DFT results

## Au3Pt2Sr (space group P6/mmm)
r²SCAN results
Sr-4d N(E_F) per eV per Sr atom: 0.17
Pt-5d N(E_F) per eV per Pt atom: 0.43
Au-5d N(E_F) per eV per Au atom: 0.14

## gamma-TiAl (space group P4/mmm)
r²SCAN results
Ti-3d N(E_F) per eV per Ti atom: 1.22
Al-3p N(E_F) per eV per Al atom: 0.19